DFT results

PbTiO₄ in I4₁md, #109, permittivity: HSE06
functional: an optimally tuned hybrid (PBE-based, from HSE06's permittivity, with a spin-orbit correction)
calculated direct–fundamental bandgap difference (optimally tuned hybrid functional): 0.00 eV

pyrochlore Lu₂Ti₂O₇ in Fd3̄m, #227
functional: an optimally tuned hybrid (PBE-based, with a spin-orbit correction)
calculated direct–fundamental bandgap difference (optimally tuned hybrid functional): 0.02 eV

ilmenite-type MgGeO3 in R-3
functional: an optimally tuned hybrid (PBE-based, with a spin-orbit correction)
calculated direct–fundamental bandgap difference (optimally tuned hybrid functional): 0.11 eV